| Formula | Symmetry | System | Functional | Formation energy [eV per atom] |
|---|---|---|---|---|
| ZnYLiN2 | P3m1, #156 | - | r²SCAN | -1.00 |
| RuIrAgMo | P3m1 | - | GGA-PBE | 0.17 |
| Mo3S4 | P63/m | no spin | r²SCAN | -0.73 |
| 211 MAX phase AlTa2C | - | - | r²SCAN | -0.59 |
| MoSi2-type Ni2Ta | - | - | MACE-MPA-0 (machine-learned potential) | -0.33 |
| TmNaF4 | P21/m, #11 | - | r²SCAN | -4.03 |
| Al2BeLi | Cmcm, #63 | - | r²SCAN | -0.03 |
| NbTiN2 | P-3m1, #164 | - | PET-MAD-S 1.6 (machine-learned potential) | -1.64 |
| TcO3F | P-421m, #113 | - | r²SCAN+rVV10 | -1.61 |
| Pb3Rb4P4S15 | P1, #1 | - | GGA-PBEsol | -0.66 |
| In2SrAs2 | P63/mmc, #194 | - | r²SCAN | -0.81 |
| A15 AuZr3 | Pm-3n, #223 | - | r²SCAN | -0.38 |
| In3Ag | P-6m2, #187 | - | GGA-PBEsol | 0.02 |
| BaCoSi2O6 | I4/mmm | - | r²SCAN+rVV10 | -2.75 |
| EuPdSb | Pnma | - | GGA-PBE | -0.99 |
| IrTm | Pm-3m, #221 | - | r²SCAN | -1.03 |